DFT results

| Crystal | Symmetry | Theory | Total magnetic moment [μB/formula unit] |
|---|---|---|---|
| BiIn13Ba2Te2 | No. 63 | r²SCAN+rVV10 | 0.00 |